At the r²SCAN level, ZrVGe in P-62m shows a modulus of rigidity of 84 GPa and a Young's modulus E of 208 GPa.

At the r²SCAN level, Zr9O10 in C2 shows a modulus of rigidity of 127 GPa and a Young's modulus E of 317 GPa.

According to r²SCAN, SrAgScSe3 in C2/m has a modulus of rigidity of 26.6 GPa, a Young's modulus E of 69.1 GPa, a Poisson ratio of 0.30, a ρ of 5.36 g/cm3, a bulk modulus of elasticity of 57.7 GPa and a universal anisotropy of 0.12.

As measured, Cu2SiS3 (Cmc21) has a density of 3.81 g/cm³ (high-temperature form). At the r²SCAN level, Cu2SiS3 in Cmc21 shows a modulus of rigidity of 39.7 GPa, a Young's modulus E of 104 GPa, a Poisson ratio of 0.30, a ρ of 3.99 g/cm3, a bulk modulus of elasticity of 88.1 GPa and a universal anisotropy of 0.26.

According to r²SCAN, Nb5B2P in I4/mcm has a modulus of rigidity of 167 GPa, a Young's modulus E of 407 GPa, a Poisson ratio of 0.22, a ρ of 7.74 g/cm3, a bulk modulus of elasticity of 239 GPa and a universal anisotropy of 0.04.

According to r²SCAN, NbZn2 in P63/mmc has a modulus of rigidity of 92.0 GPa, a Young's modulus E of 230 GPa, a Poisson ratio of 0.25, a ρ of 8.40 g/cm3, a bulk modulus of elasticity of 155 GPa and a universal anisotropy of 0.02.

Measurements on Ca2MnO4 (I4/mmm) find a density of 4.067 g/cm³ (K2NiF4 type, powder, 298 K, from measured lattice constants, X-ray density). According to r2SCAN+U, Ca2MnO4 in I4/mmm has a modulus of rigidity of 98.9 GPa, a Young's modulus E of 246 GPa, a Poisson ratio of 0.24, a ρ of 4.11 g/cm3, a bulk modulus of elasticity of 159 GPa and a universal anisotropy of 0.07.

At the r²SCAN level, EuPdIn in P-62m shows a modulus of rigidity of 26.4 GPa, a Young's modulus E of 70.2 GPa, a Poisson ratio of 0.33, a ρ of 8.77 g/cm3, a bulk modulus of elasticity of 68.0 GPa and a universal anisotropy of 0.54.